First-principles data

Crystal & Theory & Remark & Valence offset (film less substrate) [eV] & Conduction offset (film less substrate) [eV] \\
\hline
I41/amd GdVO4(100) on I41/amd YVO4(100) & r²SCAN+rVV10 with HSE06 band edges & 4f levels left out & -0.06 & -0.05 \\